We ran r²SCAN+rVV10 on Ba$_2$ZnUTe$_5$ (#36) and found that its energy above hull (E$_{hull}$) is 4 meV/atom, its cohesive energy E$_c$ is 4.14 eV per atom, its mass per unit volume is 6.37 g/cc and its spin-orbit-corrected formation energy per atom is -1.397 eV per atom.
When In$_4$B$_6$O$_{15}$ (#146) is calculated with r2SCAN, the energy above hull (E$_{hull}$) is 100 meV/atom, the cohesive energy E$_c$ is 5.81 eV per atom and the mass per unit volume is 3.85 g/cc.
When Bi2Si2O7 (C2/m) is calculated with r2SCAN, the energy above hull (E$_{hull}$) is 53 meV/atom, the cohesive energy E$_c$ is 5.31 eV per atom, the mass per unit volume is 6.38 g/cc and the spin-orbit-corrected formation energy per atom is -2.143 eV per atom.
We ran r2SCAN on CuP$_2$ (#14) and found that its energy above hull (E$_{hull}$) is 0.0 meV/atom, its cohesive energy E$_c$ is 3.72 eV per atom and its mass per unit volume is 4.35 g/cc. Measurements on it find a density of 4.2 g/cm³ (CuP2 type, 298 K).
When Bi$_3$SbS$_6$ (#36) is calculated with r²SCAN+rVV10, the energy above hull (E$_{hull}$) is 92 meV/atom, the cohesive energy E$_c$ is 3.22 eV per atom, the mass per unit volume is 5.96 g/cc and the spin-orbit-corrected formation energy per atom is -0.228 eV per atom.
We ran r²SCAN+U on KW3Cl9 (P-31m) and found that its energy above hull (E$_{hull}$) is 140 meV/atom and its mass per unit volume is 4.48 g/cc.
We ran r²SCAN+U+rVV10 on K$_3$AgCo$_2$Cl$_8$ (#164) and found that its energy above hull (E$_{hull}$) is 59 meV/atom and its mass per unit volume is 2.72 g/cc.
We ran r2SCAN on Ag$_3$PdF$_7$ (#8) and found that its energy above hull (E$_{hull}$) is 29 meV/atom, its cohesive energy E$_c$ is 3.07 eV per atom and its mass per unit volume is 6.06 g/cc.
When RbNaCo$_2$Cl$_8$ (#1) is calculated with r²SCAN+U+rVV10, the energy above hull (E$_{hull}$) is 84 meV/atom and the mass per unit volume is 2.69 g/cc.
When C18H20CuN6O8 (P-1) is calculated with r²SCAN+rVV10, the energy above hull (E$_{hull}$) is 205 meV/atom, the cohesive energy E$_c$ is 4.91 eV per atom and the mass per unit volume is 1.84 g/cc.
We ran r²SCAN+rVV10 on Ba2In5P5 (Pnma) and found that its energy above hull (E$_{hull}$) is 0.0 meV/atom, its cohesive energy E$_c$ is 3.66 eV per atom and its mass per unit volume is 5.27 g/cc.
We ran r²SCAN+U on Ag$_4$Cu$_3$F$_{10}$ (#71) and found that its energy above hull (E$_{hull}$) is 51 meV/atom and its mass per unit volume is 6.10 g/cc.
When C$_6$H$_7$N$_2$NaO$_6$ (#2) is calculated with r²SCAN+rVV10, the energy above hull (E$_{hull}$) is 170 meV/atom, the cohesive energy E$_c$ is 4.85 eV per atom and the mass per unit volume is 1.76 g/cc.
When Ba$_3$Fe$_2$MoO$_9$ (#164) is calculated with r²SCAN+U, the energy above hull (E$_{hull}$) is 0.0 meV/atom and the mass per unit volume is 6.41 g/cc.
We ran r²SCAN+rVV10 on Hg$_2$TeO$_3$ (#28) and found that its energy above hull (E$_{hull}$) is 46 meV/atom, its cohesive energy E$_c$ is 2.78 eV per atom, its mass per unit volume is 8.21 g/cc and its spin-orbit-corrected formation energy per atom is -0.682 eV per atom. Measurements on it find a density of 8.12 g/cm³ (magnolite, X-ray).
We ran r²SCAN+rVV10 on C$_{10}$H$_{18}$Cl$_4$CuN$_4$ (#2) and found that its energy above hull (E$_{hull}$) is 182 meV/atom, its cohesive energy E$_c$ is 4.29 eV per atom and its mass per unit volume is 1.69 g/cc.
We ran r²SCAN+U on Mg$_6$NiMnO$_8$ (#123) and found that its energy above hull (E$_{hull}$) is 20 meV/atom and its mass per unit volume is 4.22 g/cc.
We ran r2SCAN on CdPd$_2$F$_6$ (#2) and found that its energy above hull (E$_{hull}$) is 98 meV/atom, its cohesive energy E$_c$ is 3.29 eV per atom and its mass per unit volume is 5.21 g/cc.
We ran r²SCAN+rVV10 on Ag$_3$Sc$_3$HfTe$_8$ (#166) and found that its energy above hull (E$_{hull}$) is 61 meV/atom, its cohesive energy E$_c$ is 4.14 eV per atom, its mass per unit volume is 6.59 g/cc and its spin-orbit-corrected formation energy per atom is -0.871 eV per atom.
We ran r2SCAN on Rb$_4$RuO$_4$ (#12) and found that its energy above hull (E$_{hull}$) is 0.0 meV/atom, its cohesive energy E$_c$ is 3.65 eV per atom and its mass per unit volume is 4.40 g/cc.
When K$_2$TlGaF$_6$ (#148) is calculated with r2SCAN, the energy above hull (E$_{hull}$) is 25 meV/atom, the cohesive energy E$_c$ is 4.00 eV per atom, the mass per unit volume is 4.51 g/cc and the spin-orbit-corrected formation energy per atom is -2.790 eV per atom.
When CsAgPuTe$_3$ (#63) is calculated with r²SCAN+rVV10, the energy above hull (E$_{hull}$) is 1 meV/atom, the cohesive energy E$_c$ is 3.56 eV per atom, the mass per unit volume is 6.74 g/cc and the spin-orbit-corrected formation energy per atom is -1.040 eV per atom.
When LiSmO$_2$ (#14) is calculated with r2SCAN (remark: 4f levels left out), the energy above hull (E$_{hull}$) is 0.0 meV/atom and the mass per unit volume is 6.66 g/cc. Experimentally, it has a density of 6.64 g/cm³ (δ, powder, from unit cell).
When UTl2Li2Se4 (C2/m) is calculated with r²SCAN+rVV10, the energy above hull (E$_{hull}$) is 0.0 meV/atom, the cohesive energy E$_c$ is 3.92 eV per atom, the mass per unit volume is 7.00 g/cc and the spin-orbit-corrected formation energy per atom is -1.135 eV per atom.